According to r²SCAN+rVV10, tetragonal Hg2GeTe4 (#82) has a Pugh's ductility index (B/G) of 2.04, a longitudinal speed of sound of 2.76 km s⁻¹, a shear wave velocity of 1.50 km s⁻¹, an average sound velocity of 1.68 km s⁻¹, a θD of 156 K and a minimum lattice thermal conductivity κ_min of 0.31 W/mK. At the DFT (r2SCAN) level, Zr4CoAg (P4/mmm) (remark: metallic, and in good metals electrons carry most of the heat) shows a Pugh's ductility index (B/G) of 2.11, a longitudinal speed of sound of 4.96 km s⁻¹, a shear wave velocity of 2.67 km s⁻¹, an average sound velocity of 2.98 km s⁻¹, a θD of 327 K and a minimum lattice thermal conductivity κ_min of 0.78 W/mK. At the DFT (r2SCAN) level, cubic RbCdF3 (Pm-3m) shows a Pugh's ductility index (B/G) of 2.49, a longitudinal speed of sound of 4.53 km s⁻¹, a shear wave velocity of 2.32 km s⁻¹, an average sound velocity of 2.60 km s⁻¹, a θD of 299 K and a minimum lattice thermal conductivity κ_min of 0.76 W/mK. Measurements on it find a longitudinal speed of sound of 4.387 km/s (perovskite (cubic), 298 K, Hill average from single-crystal constants, ultrasonic pulse), a transverse speed of sound of 2.274 km/s (cubic perovskite, 298 K, Hill average of single-crystal elastic constants, ultrasonic pulse) and a Debye temperature of 294.5 K (perovskite (cubic), 298 K, from elastic constants, from room-temperature elastic constants, Hill average). According to r²SCAN+U, triclinic KVHBP2O9 (#2) has a Pugh's ductility index (B/G) of 1.71, a longitudinal speed of sound of 6.40 km s⁻¹, a shear wave velocity of 3.67 km s⁻¹, an average sound velocity of 4.07 km s⁻¹, a θD of 538 K and a minimum lattice thermal conductivity κ_min of 1.5 W/mK. At the DFT (r2SCAN) level, monoclinic InGaAl2S6 (#15) shows a Pugh's ductility index (B/G) of 1.77, a longitudinal speed of sound of 3.91 km s⁻¹, a shear wave velocity of 2.22 km s⁻¹, an average sound velocity of 2.47 km s⁻¹, a θD of 258 K and a minimum lattice thermal conductivity κ_min of 0.57 W/mK. According to DFT (r2SCAN), Ba3Hf2O7 (I4/mmm) has a Pugh's ductility index (B/G) of 1.81, a longitudinal speed of sound of 5.51 km s⁻¹, a shear wave velocity of 3.11 km s⁻¹, an average sound velocity of 3.46 km s⁻¹, a θD of 410 K and a minimum lattice thermal conductivity κ_min of 1.0 W/mK. According to DFT (r2SCAN), tetragonal Cu15ZnAl4 (#123) (remark: metallic, and in good metals electrons carry most of the heat) has a Pugh's ductility index (B/G) of 3.10, a longitudinal speed of sound of 5.26 km s⁻¹, a shear wave velocity of 2.50 km s⁻¹, an average sound velocity of 2.81 km s⁻¹, a θD of 365 K and a minimum lattice thermal conductivity κ_min of 1.1 W/mK. At the DFT (r2SCAN) level, orthorhombic Ca5Al2N4 (#64) shows a Pugh's ductility index (B/G) of 1.42, a longitudinal speed of sound of 7.41 km s⁻¹, a shear wave velocity of 4.46 km s⁻¹, an average sound velocity of 4.93 km s⁻¹, a θD of 564 K and a minimum lattice thermal conductivity κ_min of 1.3 W/mK. According to DFT (r2SCAN), tetragonal Sr2Cu4ZnGe3 (#115) (remark: metallic, and in good metals electrons carry most of the heat) has a Pugh's ductility index (B/G) of 2.03, a longitudinal speed of sound of 4.47 km s⁻¹, a shear wave velocity of 2.44 km s⁻¹, an average sound velocity of 2.72 km s⁻¹, a θD of 307 K and a minimum lattice thermal conductivity κ_min of 0.75 W/mK. At the r²SCAN+rVV10 level, triclinic KSb2Se4 (#2) shows a Pugh's ductility index (B/G) of 2.19, a longitudinal speed of sound of 2.62 km s⁻¹, a shear wave velocity of 1.39 km s⁻¹, an average sound velocity of 1.56 km s⁻¹, a θD of 151 K and a minimum lattice thermal conductivity κ_min of 0.32 W/mK. According to DFT (r2SCAN), C14 TiCr2 (P63/mmc) (remark: metallic, and in good metals electrons carry most of the heat) has a Pugh's ductility index (B/G) of 2.86, a longitudinal speed of sound of 6.99 km s⁻¹, a shear wave velocity of 3.42 km s⁻¹, an average sound velocity of 3.84 km s⁻¹, a θD of 483 K and a minimum lattice thermal conductivity κ_min of 1.4 W/mK. At the DFT (r2SCAN) level, monoclinic Sc6Si2SeS3 (#12) (remark: metallic, and in good metals electrons carry most of the heat) shows a Pugh's ductility index (B/G) of 1.48, a longitudinal speed of sound of 6.87 km s⁻¹, a shear wave velocity of 4.09 km s⁻¹, an average sound velocity of 4.53 km s⁻¹, a θD of 504 K and a minimum lattice thermal conductivity κ_min of 1.2 W/mK. According to r²SCAN+rVV10, monoclinic BOS (#6) (remark: metallic, and in good metals electrons carry most of the heat) has a Pugh's ductility index (B/G) of 1.57, a longitudinal speed of sound of 6.04 km s⁻¹, a shear wave velocity of 3.55 km s⁻¹, an average sound velocity of 3.93 km s⁻¹, a θD of 486 K and a minimum lattice thermal conductivity κ_min of 1.3 W/mK. According to DFT (r2SCAN), Ba2InGe3 (Cm) (remark: metallic, and in good metals electrons carry most of the heat) has a Pugh's ductility index (B/G) of 1.51, a longitudinal speed of sound of 3.80 km s⁻¹, a shear wave velocity of 2.26 km s⁻¹, an average sound velocity of 2.50 km s⁻¹, a θD of 240 K and a minimum lattice thermal conductivity κ_min of 0.48 W/mK. According to DFT (r2SCAN), tetragonal Sc2InSn3 (#141) (remark: metallic, and in good metals electrons carry most of the heat) has a Pugh's ductility index (B/G) of 1.66, a longitudinal speed of sound of 4.35 km s⁻¹, a shear wave velocity of 2.51 km s⁻¹, an average sound velocity of 2.79 km s⁻¹, a θD of 291 K and a minimum lattice thermal conductivity κ_min of 0.64 W/mK. At the DFT (r2SCAN) level, monoclinic MgZnTi2O6 (#15) shows a Pugh's ductility index (B/G) of 2.34, a longitudinal speed of sound of 6.66 km s⁻¹, a shear wave velocity of 3.48 km s⁻¹, an average sound velocity of 3.89 km s⁻¹, a θD of 513 K and a minimum lattice thermal conductivity κ_min of 1.5 W/mK. According to r²SCAN+rVV10, cubic Tl3CrSe4 (#217) (remark: metallic, and in good metals electrons carry most of the heat) has a Pugh's ductility index (B/G) of 3.27, a longitudinal speed of sound of 2.39 km s⁻¹, a shear wave velocity of 1.12 km s⁻¹, an average sound velocity of 1.26 km s⁻¹, a θD of 123 K and a minimum lattice thermal conductivity κ_min of 0.28 W/mK. According to r²SCAN+U+rVV10, monoclinic K4Ti4OI12 (#8) has a Pugh's ductility index (B/G) of 3.19, a longitudinal speed of sound of 2.40 km s⁻¹, a shear wave velocity of 1.13 km s⁻¹, an average sound velocity of 1.27 km s⁻¹, a θD of 114 K and a minimum lattice thermal conductivity κ_min of 0.24 W/mK. According to DFT (r2SCAN), tetragonal La2IrPd3Si4 (#115) (remark: metallic, and in good metals electrons carry most of the heat) has a Pugh's ductility index (B/G) of 2.65, a longitudinal speed of sound of 4.93 km s⁻¹, a shear wave velocity of 2.47 km s⁻¹, an average sound velocity of 2.77 km s⁻¹, a θD of 314 K and a minimum lattice thermal conductivity κ_min of 0.80 W/mK. According to DFT (r2SCAN), orthorhombic BaRh2Zn3 (#63) (remark: metallic, and in good metals electrons carry most of the heat) has a Pugh's ductility index (B/G) of 3.47, a longitudinal speed of sound of 3.90 km s⁻¹, a shear wave velocity of 1.78 km s⁻¹, an average sound velocity of 2.01 km s⁻¹, a θD of 223 K and a minimum lattice thermal conductivity κ_min of 0.58 W/mK. According to DFT (r2SCAN), tetragonal Fr3PdH5 (#127) has a Pugh's ductility index (B/G) of 2.93, a longitudinal speed of sound of 1.82 km s⁻¹, a shear wave velocity of 0.88 km s⁻¹, an average sound velocity of 0.99 km s⁻¹, a θD of 101 K and a minimum lattice thermal conductivity κ_min of 0.23 W/mK. At the r²SCAN+rVV10 level, tetragonal Y2AuSb4 (#115) (remark: metallic, and in good metals electrons carry most of the heat) shows a Pugh's ductility index (B/G) of 2.34, a longitudinal speed of sound of 3.88 km s⁻¹, a shear wave velocity of 2.02 km s⁻¹, an average sound velocity of 2.26 km s⁻¹, a θD of 227 K and a minimum lattice thermal conductivity κ_min of 0.50 W/mK. According to r²SCAN+rVV10, monoclinic Y4AuTe2S (#10) (remark: metallic, and in good metals electrons carry most of the heat) has a Pugh's ductility index (B/G) of 1.98, a longitudinal speed of sound of 4.22 km s⁻¹, a shear wave velocity of 2.32 km s⁻¹, an average sound velocity of 2.58 km s⁻¹, a θD of 259 K and a minimum lattice thermal conductivity κ_min of 0.56 W/mK. According to DFT (r2SCAN), Ru3IrGa4 (Pmmm) (remark: metallic, and in good metals electrons carry most of the heat) has a Pugh's ductility index (B/G) of 2.25, a longitudinal speed of sound of 5.57 km s⁻¹, a shear wave velocity of 2.94 km s⁻¹, an average sound velocity of 3.29 km s⁻¹, a θD of 411 K and a minimum lattice thermal conductivity κ_min of 1.1 W/mK. At the r²SCAN+rVV10 level, beta-ReCl4 (P2/c) shows a Pugh's ductility index (B/G) of 1.42, a longitudinal speed of sound of 2.71 km s⁻¹, a shear wave velocity of 1.63 km s⁻¹, an average sound velocity of 1.81 km s⁻¹, a θD of 187 K and a minimum lattice thermal conductivity κ_min of 0.40 W/mK. According to DFT (r2SCAN), Ca6MgGa (I4/mmm) (remark: metallic, and in good metals electrons carry most of the heat) has a Pugh's ductility index (B/G) of 1.50, a longitudinal speed of sound of 4.67 km s⁻¹, a shear wave velocity of 2.77 km s⁻¹, an average sound velocity of 3.07 km s⁻¹, a θD of 280 K and a minimum lattice thermal conductivity κ_min of 0.53 W/mK. According to DFT (r2SCAN), TaV2Mo2 (R-3m) (remark: metallic, and in good metals electrons carry most of the heat) has a Pugh's ductility index (B/G) of 2.94, a longitudinal speed of sound of 5.59 km s⁻¹, a shear wave velocity of 2.70 km s⁻¹, an average sound velocity of 3.04 km s⁻¹, a θD of 365 K and a minimum lattice thermal conductivity κ_min of 1.0 W/mK. According to r²SCAN+rVV10, rhombohedral Nb2MoTe4Se2 (#160) (remark: metallic, and in good metals electrons carry most of the heat) has a Pugh's ductility index (B/G) of 1.64, a longitudinal speed of sound of 3.08 km s⁻¹, a shear wave velocity of 1.78 km s⁻¹, an average sound velocity of 1.98 km s⁻¹, a θD of 201 K and a minimum lattice thermal conductivity κ_min of 0.43 W/mK. According to DFT (r2SCAN), triclinic Ba3Bi2O6 (#2) has a Pugh's ductility index (B/G) of 1.91, a longitudinal speed of sound of 3.12 km s⁻¹, a shear wave velocity of 1.73 km s⁻¹, an average sound velocity of 1.93 km s⁻¹, a θD of 208 K and a minimum lattice thermal conductivity κ_min of 0.48 W/mK. According to DFT (r2SCAN), triclinic Rb2CdCr2O8·2H2O (#2) has a Pugh's ductility index (B/G) of 2.62, a longitudinal speed of sound of 3.78 km s⁻¹, a shear wave velocity of 1.90 km s⁻¹, an average sound velocity of 2.13 km s⁻¹, a θD of 265 K and a minimum lattice thermal conductivity κ_min of 0.73 W/mK. At the DFT (r2SCAN) level, orthorhombic YFe6Sn6 (#71) (remark: metallic, and in good metals electrons carry most of the heat) shows a Pugh's ductility index (B/G) of 1.59, a longitudinal speed of sound of 4.79 km s⁻¹, a shear wave velocity of 2.80 km s⁻¹, an average sound velocity of 3.11 km s⁻¹, a θD of 356 K and a minimum lattice thermal conductivity κ_min of 0.86 W/mK. According to DFT (r2SCAN), tetragonal Hf2RuPdSb2 (#122) has a Pugh's ductility index (B/G) of 2.24, a longitudinal speed of sound of 4.66 km s⁻¹, a shear wave velocity of 2.47 km s⁻¹, an average sound velocity of 2.76 km s⁻¹, a θD of 299 K and a minimum lattice thermal conductivity κ_min of 0.71 W/mK.